First-principles data

Mn2SiF8 [C2/m] by r2SCAN+U => m*h,∥c 4.5 m_0
monoclinic K2NaNpBr6 [P2_1/c] by r2SCAN+rVV10 => effective hole mass parallel to b 22 m_0